{"compound": "HoMnC2", "space_group": "Amm2", "method": "r2SCAN", "remark": "4f moments left out", "magnetic moment [μB per formula unit]": 2.5}
{"compound": "HfTi3O8", "space_group": "P-1", "method": "r2SCAN", "magnetic moment [μB per formula unit]": 0.00}
{"compound": "Ni4IrPt4", "space_group": "I4/mmm", "method": "r2SCAN", "magnetic moment [μB per formula unit]": 6.24}
{"compound": "Ti(NO3)4", "space_group": "P21/c", "method": "r2SCAN+rVV10", "magnetic moment [μB per formula unit]": 0.00}
{"compound": "HoLuNb2C4", "space_group": "Imma", "method": "r2SCAN", "remark": "4f moments left out", "magnetic moment [μB per formula unit]": 0.00}
{"compound": "delafossite AgFeO2", "space_group": "R-3m", "method": "r2SCAN+U", "magnetic moment [μB per formula unit]": 0.00}
{"compound": "HoCuAsF", "space_group": "P4/nmm", "method": "r2SCAN", "remark": "4f moments left out", "magnetic moment [μB per formula unit]": 0.00}
{"compound": "GaCrS3", "space_group": "C2/c", "method": "r2SCAN", "magnetic moment [μB per formula unit]": 0.00}